First-principles data

Task: estimate the r²SCAN+U, by a search for non-collinear orders result for Mn5Ga2O8 in I-42m.
Answer: net moment with spins free to turn 1.91 μB per formula unit